PET-MAD-S 1.6 (machine-learned potential) run on Li4Ge2Se5S [#1] finished: unit cell volume = 277.4 Å³, number of atoms in the cell = 12
DFT-r2SCAN run on ZrCa6O8 [#225] finished: unit cell volume = 868.8 Å³, number of atoms in the cell = 60
DFT-r2SCAN run on magnesium oxide (MgO) [#160] finished: unit cell volume (hexagonal axes, Z = 9) = 213.3 Å³
DFT (LDA) run on MgSiCo2 [#225] finished: unit cell volume = 174.4 Å³, number of formula units Z = 4
MACE-MPA-0 (machine-learned potential) run on Ga2BNP2 [#8] finished: unit cell volume = 174.3 Å³, number of atoms in the cell = 12
PET-OMat-S+D3(BJ) (machine-learned potential) run on indium monotelluride (InTe) [#166] finished: unit cell volume (hexagonal axes) = 425.0 Å³, number of formula units Z = 6
DFT-r2SCAN run on FeCu6GeS8 [#216] finished: unit cell volume (Z = 4) = 1140 Å³, volume per atom = 17.81 Å³
r2SCAN+D3(BJ) run on AgH4C2N3Se2 [#14] finished: unit cell volume (48 atoms) = 648.6 Å³